Calculated properties

When vanadium at the molybdenum position in FeMoO4 [F-43m] (1 in 4) is calculated with PBEsol+DMFT, the largest long-lived d-shell local moment in the paramagnetic state is 3.982 Bohr magnetons and the max. instantaneous d moment is 4.040 Bohr magnetons.
We ran r2SCAN+rVV10 on Rb2InGaBr6 [Fm-3m] and found that its average volume per atom is 34 Å^3/atom.